Simulation summary

Compound  Space group  Theory  Theoretical offset of the absorption onset above the band gap [eV]  Direct-transition absorption onset at α = 10 × 10⁴ cm⁻¹ [eV]  Absorption coefficient at 589 nm from direct transitions [per μm]  Photovoltaic efficiency limit of a 0.5 μm film from direct optical transitions [%]
Tl3IrF7  Cm  r²SCAN+rVV10 shifted to the HSE06 gap  0.04  2.55  2.2  23.0
NaPb2NpTe4  P2/m  r²SCAN+rVV10 shifted to the HSE06 gap  0.19  2.14  7.5  23.6
Tl2CdGeTe4  I-42m  r²SCAN shifted to the HSE06 gap + SOC  0.44  1.57  22  15.7
BaRhRuO6  P312  r²SCAN shifted to the HSE06 gap  0.22  1.26  38  25.4
Ba2CaF8  Cm  r²SCAN shifted to the HSE06 gap  0.10  3.40  0.00  3.2
TaOI2Br  C2/m  r²SCAN+rVV10 shifted to the HSE06 gap  0.28  2.72  0.14  15.9
WMoS4  P-3m1  r²SCAN+rVV10 shifted to the HSE06 gap  0.75  2.28  1.4  12.7
Zr2NiRuSb2  I-42d  r²SCAN shifted to the HSE06 gap  0.66  1.94  15  15.8